With r2SCAN, we obtain for Na3Ba9Pd2 (space group P-3m1) a mean energy for a set of vacant lattice sites of 0.62 eV.

Calculations on orthorhombic Sc12Co2OsSnSi2 (space group Immm) with r2SCAN yield a mean energy for a set of vacant lattice sites of 1.76 eV.

With r2SCAN, we obtain for hexagonal ScCuPb (space group P63mc) a mean energy for a set of vacant lattice sites of 1.02 eV.

Calculations on V2Cu3Sb4 (space group P63/mmc) with r2SCAN yield a mean energy for a set of vacant lattice sites of 1.13 eV.

Calculations on ZrSi2-type LuGe2 with r2SCAN yield a mean energy for a set of vacant lattice sites of 1.57 eV.

Calculations on C14 FeBe2 (space group P63/mmc) with r2SCAN yield a mean energy for a set of vacant lattice sites of 2.17 eV.

With r2SCAN, we obtain for orthorhombic CoNi2 (space group Immm) a mean energy for a set of vacant lattice sites of 1.73 eV.

Calculations on tetragonal MgZrBi (space group P4/nmm) with PBEsol yield a mean energy for a set of vacant lattice sites of 1.99 eV.